At the r2SCAN level, Mg₂Mn₂SeTe₃ [P4̄m2] (remark: not the ground state) shows a unit cell volume of 249.6 Å³ and a number of formula units Z of 1. According to SevenNet-0 (machine-learned potential), Lu₂BiSbO₈ [C2] has a unit cell volume of 305.3 Å³, a number of formula units Z of 2 and a volume per atom of 12.72 Å³. At the r2SCAN level, Y₈Sb₇ [Fm3̄m] shows a unit cell volume of 1871 Å³ and a number of formula units Z of 4. According to r2SCAN, Li₂GaBO₄ [I4̄] has a unit cell volume (Z = 2) of 142.1 Å³. At the PBE+D3 level, NaMnF3 [Pnma] shows a unit cell volume of 257.0 Å³, a number of formula units Z of 4 and a volume per atom of 12.85 Å³. According to PBEsol, Sc2RuIn [P4/mmm] has a unit cell volume of 75.35 Å³ and a number of atoms in the cell of 4. According to PBEsol, Sr₃HfSnO₇ [I4mm] has a unit cell volume (24 atoms) of 344.2 Å³ and a volume per atom of 14.34 Å³. According to MS-B86bl, AlB2-type niobium diboride has a unit cell volume of 27.70 Å³ and a number of formula units Z of 1. At the rVV10 level, SnHfSe3 [P21/m] shows a unit cell volume (10 atoms) of 278.1 Å³ and a volume per atom of 27.81 Å³. At the PBEsol level, Al₆GaP₄As₃ [R3m] shows a unit cell volume (hexagonal axes, 42 atoms) of 901.0 Å³ and a volume per atom of 21.45 Å³. According to r2SCAN, Y2CoCH2 [Immm] has a unit cell volume (12 atoms) of 160.8 Å³. At the r2SCAN level, Ge₂Si [I4/mmm] shows a unit cell volume (Z = 2) of 115.6 Å³. At the PBEsol level, Zn2NiH4 [Cmmm] shows a unit cell volume (Z = 4) of 217.5 Å³. At the r2SCAN level, Ag₂IrF₆ [C2/m] shows a unit cell volume (18 atoms) of 265.5 Å³. According to LDA, AgCuAl₄ [P4/mmm] has a unit cell volume of 102.2 Å³ and a number of formula units Z of 1. At the LAK level, Pb₂TeO₅ [C2/m] shows a unit cell volume (Z = 4) of 576.2 Å³ and a volume per atom of 18.01 Å³. According to rVV10, PdGe₂TeS₄Se [P1] has a unit cell volume of 197.9 Å³ and a number of atoms in the cell of 9. At the r2SCAN level, tetragonal platinum(II) oxide shows a unit cell volume (Z = 2) of 51.52 Å³ and a volume per atom of 12.88 Å³. At the r2SCAN level, Li2MgPb [Fm-3m] shows a unit cell volume of 311.5 Å³ and a number of formula units Z of 4. At the r2SCAN level, Cr₅Ge [Cmmm] shows a unit cell volume of 139.1 Å³, a number of atoms in the cell of 12 and a volume per atom of 11.60 Å³. According to HSE06, Ba₂In₆BiSb [Amm2] has a unit cell volume of 654.8 Å³, a number of formula units Z of 2 and a volume per atom of 32.74 Å³. At the optB88-vdW level, Zr₂I₅Br [Amm2] shows a unit cell volume of 592.9 Å³ and a number of formula units Z of 2. At the r2SCAN+rVV10 level, Ba6Bi2NSe [P21/c] shows a unit cell volume of 773.4 Å³ and a number of atoms in the cell of 20. At the r2SCAN+U level, TlMn₂O₄ [C2/c] shows a unit cell volume of 356.2 Å³ and a number of formula units Z of 4. According to PET-OMat-S (machine-learned potential), Pr2ZnTiO6 [Fm-3m] has a unit cell volume of 492.2 Å³ and a number of atoms in the cell of 40. According to PET-MAD-S 1.6 (machine-learned potential), Pb2CdSnSe2S2 [Pm] has a unit cell volume of 621.5 Å³ and a number of formula units Z of 3. According to PBEsol, GeSc₂Se₂Te₂ [Imm2] has a unit cell volume (14 atoms) of 362.9 Å³. According to r2SCAN+rVV10, rubidium astatide [Pm3̄m] has a unit cell volume of 89.88 Å³, a number of atoms in the cell of 2 and a volume per atom of 44.94 Å³. At the optB88-vdW level, MoSSe [P6̄m2] shows a unit cell volume (6 atoms) of 118.9 Å³ and a volume per atom of 19.81 Å³. At the PBEsol level, manganese arsenide [Pnma] shows a unit cell volume (Z = 4) of 108.4 Å³ and a volume per atom of 13.56 Å³. According to r2SCAN, LiFeH₃ [Pm3̄m] has a unit cell volume (5 atoms) of 32.80 Å³ and a volume per atom of 6.560 Å³. At the GFN1-xTB (tight binding) level, Ge₅Si₃ [P3m1] shows a unit cell volume of 186.8 Å³ and a number of formula units Z of 1.